Calculated properties

Q: What does WC give for CaPbHgO2Cl2 [Cm]?
A: The formation energy is -1.7 eV/atom.

Q: What does r²SCAN+rVV10 give for Ho2 K3 Pm1 Se6 [C2/m, #12]?
A: The formation energy is -2.0 eV/atom.